orthorhombic Au$_{3}$Ga$_{2}$Sn (space group Pmma, #51) by DFT (r2SCAN) -> Re ε$_{r}$ at 633 nm wavelength -13, imaginary part of the dielectric function at 633 nm 22
orthorhombic Hf$_{3}$B$_{4}$ (space group Immm, #71) by DFT (r2SCAN) -> maximum phonon frequency 734 1/cm, centroid of the phonon DOS 391 1/cm, equivalent Debye temperature for the first phonon frequency moment 751 K, width of the widest forbidden frequency range between phonon bands 208 1/cm, zero-point energy (ZPE) 72.8 meV per atom, c$_{v}$ at 298 K 0.219 J/g·K
VAg8 (space group I4/mmm), no spin by DFT (LDA) -> electronic density of states near the Fermi level (within about 0.4 eV) 0.947 states/eV per atom
triclinic Y$_{4}$PdO$_{7}$ (space group P$\bar{1}$, #2) by r2SCAN + spin-orbit coupling -> valence-band spin splitting 0.00 meV, linear spin-splitting coefficient for holes 0.00 eV Å, spin splitting of the conduction band 0.00 meV, conduction-band spin-splitting coefficient α 0.00 eV Å
hexagonal ZnSnSSe (space group P6$_{3}$mc, #186) by r2SCAN+rVV10 -> harmonic average of the effective mass of holes over crystal directions 0.576 m₀
MoCrIr2 (space group P4/mmm) by DFT (r2SCAN) -> average interband dielectric loss factor ε″ over the 800–2500 nm band 48
C15 HfFe$_{2}$ (space group Fd$\bar{3}$m, #227) by DFT (r2SCAN) -> reflectance at 450 nm 57 %, reflectance at 550 nm 62 %, reflectance at 633 nm 60 %, reflectance at 650 nm 60 %
elpasolite BiKRb2F6, conduction-band electrons by HSE06 + spin-orbit coupling (remark: The electrons are so heavy that they may hop rather than move in bands, which the calculation assumes) -> maximum PF/τ at 300 K 15 ×10¹⁰ W/(m K² s), maximum PF/τ at 600 K 13 ×10¹⁰ W/(m K² s), maximum PF/τ at 900 K 10 ×10¹⁰ W/(m K² s)